Calculated properties

| Formula | Symmetry | Functional | Result |
|---|---|---|---|
| Cu₄Sr₂GeSb₃ | #115 | r²SCAN | elastic stiffness C11 107 GPa; elastic stiffness C12 47.6 GPa; elastic stiffness C13 54.2 GPa; elastic stiffness C33 106 GPa; elastic stiffness C66 37.2 GPa |
| Li₄O₁₈ | #14 | r²SCAN | elastic stiffness C46 -1.8 GPa |
| C₆H₈Be₂F₆N₄ | #15 | r²SCAN+rVV10 | elastic stiffness C11 39.3 GPa; elastic stiffness C12 25.5 GPa; elastic stiffness C13 18.0 GPa; elastic stiffness C22 45.8 GPa; elastic stiffness C23 13.7 GPa; elastic stiffness C33 36.5 GPa |
| Zr6As2O | C2/m | r²SCAN | elastic stiffness C11 199 GPa; elastic stiffness C12 107 GPa; elastic stiffness C13 97.4 GPa; elastic stiffness C22 211 GPa; elastic stiffness C23 116 GPa; elastic stiffness C33 222 GPa |
| SiSe2 | I-42d | r²SCAN+rVV10 | elastic stiffness C11 53.0 GPa; elastic stiffness C12 -0.5 GPa; elastic stiffness C13 27.8 GPa; elastic stiffness C33 46.5 GPa; elastic stiffness C44 33.5 GPa; elastic stiffness C66 14.1 GPa |
| Ca9Mn2N8 | Cm | r²SCAN | elastic stiffness C11 107 GPa; elastic stiffness C12 42.9 GPa; elastic stiffness C13 40.7 GPa; elastic stiffness C22 166 GPa; elastic stiffness C23 49.4 GPa; elastic stiffness C33 84.6 GPa |
| Ti₆Ba₂O₁₃ | #12 | r²SCAN+U | elastic stiffness C44 74.8 GPa; elastic stiffness C55 55.6 GPa; elastic stiffness C66 74.4 GPa; elastic stiffness C15 6.1 GPa; elastic stiffness C25 2.2 GPa; elastic stiffness C35 18.5 GPa |
| Rh₄Sc₅La | #123 | r²SCAN | elastic stiffness C11 171 GPa; elastic stiffness C12 73.7 GPa; elastic stiffness C13 58.8 GPa; elastic stiffness C33 115 GPa; elastic stiffness C44 44.5 GPa; elastic stiffness C66 41.1 GPa |